| Crystal | Symmetry | System | Method | Valence band maximum below the vacuum level [eV] |
|---|---|---|---|---|
| tetragonal K2NaNiF6 (110) surface | I4/mmm | terminated by half a layer of K over F, from the bulk band edges | HSE06 | 6.59 |